[HSE06] Ba4Bi3CuO12 [Im-3m]: sizes of the largest moments within atomic spheres (Cu) = 0.54 μB
[HSE06] La3O8Os [P-1]: sizes of the largest moments within atomic spheres (Os) = 0.39 μB
[HSE06] Ni2FeRhO6 [R3]: sizes of the largest moments within atomic spheres (Fe) = 3.95 μB, sizes of the largest moments within atomic spheres (Ni) = 1.50 μB, sizes of the largest moments within atomic spheres (Rh) = 0.48 μB, sizes of the largest moments within atomic spheres (O) = 0.12 μB
[HSE06] CrO6PmW [P-31c] (remark: 4f moments left out): sizes of the largest moments within atomic spheres (Cr) = 2.45 μB
[HSE06] F5NiSc [C2/c]: sizes of the largest moments within atomic spheres (Ni) = 1.76 μB
[HSE06] C6H8Cl2CuN4 [P-1]: sizes of the largest moments within atomic spheres (Cu) = 0.70 μB
[HSE06] Ba2LaMoO6 [C2/m]: sizes of the largest moments within atomic spheres (Mo) = 0.50 μB
[HSE06] AgBr4Fe [P-42c]: sizes of the largest moments within atomic spheres (Fe) = 3.93 μB, sizes of the largest moments within atomic spheres (Br) = 0.13 μB